Simulation summary

Formula  Symmetry  Theory  Remark  Result
BaMg  P4/mmm  GGA-PBEsol  -  unit-cell volume 78.48 Å³; number of atoms in the cell 2
stannite Cu₂ZnGeSe₄  -  PET-MAD-S 1.6 (machine-learned potential)  -  volume of the unit cell (Z = 2) 349.6 Å³
tetragonal Ti₅Zn₄Al  P4/mmm  r²SCAN  doubtful  cell volume 155.2 Å³; number of atoms in the cell 10; volume per atom 15.52 Å³
trigonal ordered TiS₁.₇₅Se₀.₂₅  P3m1  rev-vdW-DF2  -  volume of the conventional unit cell 233.8 Å³; number of atoms in the cell 12